DFT results

According to DFT-PBE, VB3Si (P21/c) has a unit cell volume (20 atoms) of 186.8 Å³. At the r²SCAN+rVV10 level, LaLiS₄Sn (Ama2, No. 40) shows a unit cell volume (28 atoms) of 659.7 Å³. According to DFT (r2SCAN), ordered MgS₀.₆Se₀.₄ (I4̄m2, No. 119) has a unit cell volume of 479.2 Å³ and a number of atoms in the cell of 20. At the DFT (r2SCAN) level, wurtzite LiF (P63mc) shows a unit cell volume (4 atoms) of 39.36 Å³ and a volume per atom of 9.840 Å³. According to hybrid DFT (HSE06), NiAs-type beryllium selenide has a unit cell volume (4 atoms) of 58.39 Å³. According to r²SCAN+U, columbite-type nickel(II) metavanadate (Pbcn, No. 60) has a unit cell volume of 354.2 Å³, a number of atoms in the cell of 36 and a volume per atom of 9.840 Å³. According to DFT (r2SCAN), Ag₂BaS₂ (P3̄m1, No. 164) has a unit cell volume (Z = 1) of 120.5 Å³. According to DFT (r2SCAN), Y2ZnHfO6 (C2/m) has a unit cell volume (20 atoms) of 250.5 Å³.